Computed values

Calculations on tetragonal SrBiO2Cl [I41/amd] with DFT (r2SCAN) yield a magnetic moment of 0.00 μB/formula unit.
Calculations on quaternary Heusler VMnCoAl [F-43m] with DFT (r2SCAN) yield a magnetic moment of 0.00 μB per formula unit.
Calculations on trigonal indium tellurate [P321] with r2SCAN+rVV10 yield a total spin moment of 0.00 μB per formula unit.
Calculations on FeRhNi2 [P3m1] with RPBE (remark: another spin order may be lower) yield a net moment of 4.80 μB/formula unit.
Calculations on triclinic Sr23Ni24TiO72 [P1] with r2SCAN+U (remark: the magnetic order is undecided) yield a magnetic moment per formula unit of 2.00 μB.
With r2SCAN+rVV10, we obtain for Sb4As2Se3 [P-3m1] a total magnetization per formula unit of 0.00 Bohr magnetons.
With DFT (r2SCAN), we obtain for K2Ba4Hf4RuOsO18 [P2/m] a net magnetic moment of 0.00 μB/formula unit.
With DFT (r2SCAN), we obtain for tetragonal CsNbO2F2 [I4/mcm] a magnetic moment per formula unit of 0.00 μB.
Calculations on tetragonal CsRhPb4 [I4/mcm] with DFT (PBE) yield a magnetic moment of 0.00 μB/formula unit.
With optB86b-vdW, we obtain for tetragonal FeCo2PdN [P4/mmm] a magnetic moment of 5.99 μB/formula unit.
With DFT (r2SCAN), we obtain for hexagonal HoTm [P-6m2] (remark: 4f moments left out) a magnetic moment of 1.19 μB/formula unit.
With r2SCAN+rVV10, we obtain for tetragonal Li2Tl3AgIn6Se12 [I-4] a magnetic moment of 0.00 μB per formula unit.
Calculations on orthorhombic Ba24Mn7SbO40 [Imm2] with r2SCAN+U (remark: the magnetic order is undecided) yield a magnetic moment of 2.00 μB per formula unit.
Calculations on orthorhombic BaCu2Ge3O9·H2O [Cmcm] with DFT (r2SCAN) yield a total magnetic moment of 2.00 μB/formula unit.
With DFT (r2SCAN), we obtain for orthorhombic LiBa2MgAs2 [Ibam] a total spin moment of 0.87 μB/formula unit.
With DFT (r2SCAN), we obtain for NiAs-type FeSb [P63/mmc] a net moment per formula unit of 0.00 μB.
With DFT (PBE), we obtain for rhombohedral Li8Ni2Ge3 [R-3c] a net magnetic moment of 0.00 μB/formula unit.
With r2SCANh, we obtain for AuTi15O32 [C2/m] (remark: the magnetic order is undecided) a total magnetic moment of 1.00 μB/formula unit.
With DFT (r2SCAN), we obtain for SrTh4O9 [I-4] a magnetic moment per formula unit of 0.00 μB.
With DFT (r2SCAN), we obtain for CsGa3 [I-4m2] a magnetic moment of 0.00 μB/formula unit.
Calculations on monoclinic Ba2Sr6Cu3Co5O24 [P2] with r2SCAN+U yield a net moment per formula unit of 15.61 μB.
Calculations on rhombohedral Cu7Sn6Bi3 [R-3m] with DFT (r2SCAN) yield a magnetic moment of 0.00 μB/formula unit.
Calculations on tetragonal GaPBr4Cl4 [I-4] with r2SCAN+D4 yield a magnetic moment of 0.00 μB per formula unit.
With r2SCAN+rVV10, we obtain for monoclinic Fe2VTe3 [P21/m] a net moment of 0.00 μB/formula unit.